First-principles data

According to DFT-r2SCAN, LaIrPdP₂ (space group P4/nmm) has a reflectance at a wavelength of 450 nm of 35 %, a reflectance at a wavelength of 550 nm of 36 %, a reflectance at a wavelength of 633 nm of 41 % and a reflectance at a wavelength of 650 nm of 43 %.
At the DFT-PBEsol level, Ta₂WS₆ (space group P6₃/mcm) shows a B_0 of 44 GPa.
According to DFT-r2SCAN, Sc₃RuSi₃ (space group C2/m) has a Fermi-level density of states of 0.42 per eV per atom.
At the DD-RSH-CAM level, Si on As's site in ZnAs2 (space group P43212) (site 8b at 0.17 0.69 0.45) (remark: further charges may be stable) shows a (0/−1) thermodynamic transition level above the valence band edge of 0.57 eV and a (0/−1) thermodynamic transition level below the conduction band edge of 1.16 eV.
According to DFT-r2SCAN, calcite-type zinc carbonate (at 300 K) has a median mean free path of heat-carrying phonons of 14 nm, a median phonon group velocity (heat-carrying modes) of 3.2 km s⁻¹ and a median relaxation time τ of the heat carriers of 3.8 ps.
At the DFT-r2SCAN level, NaSrRhH6 (space group F-43m) (at 300 K) shows a phonon frequency below which 50% of the heat is carried for a grain size of 100 nm of 69 cm^-1.
According to DFT-r2SCAN, Zr₂CoNiIr₂Al₂ (space group P4̄m2) has a ΔH_f of -0.81 eV/atom.
According to DFT-r2SCAN, Cs₂K₃IrO₆ (space group C2/m) has a m*_h,b of 12 m₀, a m*_h (11° off [101̄]) of 16 m₀ and a m*_h (17° off [101]) of 18 m₀.
According to DFT-r2SCAN, the (111) facet of Mo₂B (dimolybdenum boride) (space group Fddd) has a specific surface energy of 3.33 J/m2.
At the DFT-r2SCAN level, Nb₁₄WIr (space group Cmmm) shows a Fermi-level density of states of 0.96 per eV per atom.
At the DFT-r2SCAN level, Pd₄Pt₂Au₃ (space group C2/m) shows a total DOS at the Fermi energy calculated with SOC of 0.95 per eV per atom.
According to DFT-r2SCAN, V3GaCN (space group P-3m1) has a ρ of 6.32 g/cm³.
At the DFT-r2SCAN level, ZnRuTeO6 (space group P42nm) shows a C11 of 260 GPa, a C12 of 174 GPa, a C13 of 147 GPa, a C33 of 425 GPa, a C44 of 102 GPa and a C66 of 182 GPa.
At the DFT-r2SCAN level, Co₂Pt (space group C2/m) shows a ⟨q_Bader⟩(Co) of 0.28 e and a ⟨q_Bader⟩(Pt) of -0.56 e.
At the r²SCAN+U level, HgNiOsO₆ (space group P312) shows an energy above the convex hull of 113 meV atom⁻¹, a ρ of 8.32 g/cm³ and a SOC-corrected formation energy of -0.897 eV/atom.
According to DFT-r2SCAN, ScNi₄Ag (space group F4̄3m) has a ratio of absorption cross-section to particle volume for a small sphere suspended in water at wavelengths of 400 to 700 nm of 19 μm²/μm³ and a ratio of absorption cross-section to particle volume for a small sphere suspended in water at wavelengths of 700 to 1350 nm of 3.7 μm²/μm³.